{"formula": "TiInCuS4", "sg": "Imma", "xc": "r2SCAN", "E above hull [meV/atom]": 25, "cohesion energy [eV atom⁻¹]": 4.24, "DOS at EF [per eV per atom]": 0.013, "Sommerfeld constant without mass enhancement [mJ/(mol K²)]": 0.21, "density ρ [g/cm^3]": 4.33}
{"formula": "AlRu3Y2", "sg": "P63/mmc", "xc": "r2SCAN", "E above hull [meV/atom]": 0.0, "cohesion energy [eV atom⁻¹]": 5.58, "DOS at EF [per eV per atom]": 0.61, "Sommerfeld constant without mass enhancement [mJ/(mol K²)]": 8.58, "density ρ [g/cm^3]": 7.80}
{"formula": "PdFe4Zr", "sg": "F-43m", "xc": "r2SCAN", "E above hull [meV/atom]": 102, "cohesion energy [eV atom⁻¹]": 4.90, "DOS at EF [per eV per atom]": 0.87, "Sommerfeld constant without mass enhancement [mJ/(mol K²)]": 12.30, "density ρ [g/cm^3]": 8.40}
{"formula": "Ba2AlSn2", "sg": "Ibam", "xc": "r2SCAN", "E above hull [meV/atom]": 65, "cohesion energy [eV atom⁻¹]": 3.46, "DOS at EF [per eV per atom]": 0.51, "Sommerfeld constant without mass enhancement [mJ/(mol K²)]": 6.05, "density ρ [g/cm^3]": 4.78, "formation energy with SOC [eV atom⁻¹]": -0.624}
{"formula": "RhMgLi2O4", "sg": "P2/m", "xc": "r2SCAN", "E above hull [meV/atom]": 20, "cohesion energy [eV atom⁻¹]": 4.62, "DOS at EF [per eV per atom]": 0.41, "Sommerfeld constant without mass enhancement [mJ/(mol K²)]": 7.68, "density ρ [g/cm^3]": 4.68}
{"formula": "VOSe", "sg": "P3m1", "xc": "r2SCAN+rVV10", "E above hull [meV/atom]": 184, "cohesion energy [eV atom⁻¹]": 5.11, "DOS at EF [per eV per atom]": 0.61, "Sommerfeld constant without mass enhancement [mJ/(mol K²)]": 4.35, "density ρ [g/cm^3]": 5.19}
{"formula": "PdNiFe2", "sg": "I4/mmm", "xc": "r2SCAN", "E above hull [meV/atom]": 30, "cohesion energy [eV atom⁻¹]": 4.61, "DOS at EF [per eV per atom]": 0.62, "Sommerfeld constant without mass enhancement [mJ/(mol K²)]": 5.88, "density ρ [g/cm^3]": 9.22}
{"formula": "IrRh9V2", "sg": "P4/mmm", "xc": "r2SCAN", "E above hull [meV/atom]": 42, "cohesion energy [eV atom⁻¹]": 5.71, "DOS at EF [per eV per atom]": 0.97, "Sommerfeld constant without mass enhancement [mJ/(mol K²)]": 27.4, "density ρ [g/cm^3]": 12.43, "formation energy with SOC [eV atom⁻¹]": -0.267}
{"formula": "ordered YTe0.8Se0.2", "sg": "I4/mmm", "xc": "r2SCAN+rVV10", "E above hull [meV/atom]": 48, "cohesion energy [eV atom⁻¹]": 5.08, "DOS at EF [per eV per atom]": 0.45, "Sommerfeld constant without mass enhancement [mJ/(mol K²)]": 2.14, "density ρ [g/cm^3]": 6.14, "formation energy with SOC [eV atom⁻¹]": -1.631}
{"formula": "Sn3Ag4Se8", "sg": "R-3m", "xc": "r2SCAN+rVV10", "E above hull [meV/atom]": 27, "cohesion energy [eV atom⁻¹]": 3.27, "DOS at EF [per eV per atom]": 0.21, "Sommerfeld constant without mass enhancement [mJ/(mol K²)]": 7.7, "density ρ [g/cm^3]": 6.41, "formation energy with SOC [eV atom⁻¹]": -0.286}
{"formula": "RhScY3", "sg": "C2/m", "xc": "r2SCAN", "E above hull [meV/atom]": 73, "cohesion energy [eV atom⁻¹]": 4.73, "DOS at EF [per eV per atom]": 1.01, "Sommerfeld constant without mass enhancement [mJ/(mol K²)]": 11.90, "density ρ [g/cm^3]": 4.86}
{"formula": "SnZn5Zr6", "sg": "Immm", "xc": "r2SCAN", "E above hull [meV/atom]": 76, "cohesion energy [eV atom⁻¹]": 4.06, "DOS at EF [per eV per atom]": 0.71, "Sommerfeld constant without mass enhancement [mJ/(mol K²)]": 20.0, "density ρ [g/cm^3]": 7.25, "formation energy with SOC [eV atom⁻¹]": -0.331}
{"formula": "CuPd2CaAs", "sg": "P4/nmm", "xc": "r2SCAN", "E above hull [meV/atom]": 34, "cohesion energy [eV atom⁻¹]": 4.08, "DOS at EF [per eV per atom]": 0.30, "Sommerfeld constant without mass enhancement [mJ/(mol K²)]": 3.55, "density ρ [g/cm^3]": 7.29}
{"formula": "PtRh5Ni2", "sg": "I4/mmm", "xc": "r2SCAN", "E above hull [meV/atom]": 34, "cohesion energy [eV atom⁻¹]": 5.28, "DOS at EF [per eV per atom]": 0.97, "Sommerfeld constant without mass enhancement [mJ/(mol K²)]": 18.24, "density ρ [g/cm^3]": 12.87, "formation energy with SOC [eV atom⁻¹]": -0.006}
{"formula": "Fe2SiP", "sg": "Pmc21", "xc": "r2SCAN", "E above hull [meV/atom]": 55, "cohesion energy [eV atom⁻¹]": 4.65, "DOS at EF [per eV per atom]": 0.42, "Sommerfeld constant without mass enhancement [mJ/(mol K²)]": 4.00, "density ρ [g/cm^3]": 6.08}
{"formula": "LaRhBi2", "sg": "P4/nmm", "xc": "r2SCAN+rVV10", "E above hull [meV/atom]": 21, "cohesion energy [eV atom⁻¹]": 4.52, "DOS at EF [per eV per atom]": 0.57, "Sommerfeld constant without mass enhancement [mJ/(mol K²)]": 5.40, "density ρ [g/cm^3]": 10.34, "formation energy with SOC [eV atom⁻¹]": -0.709}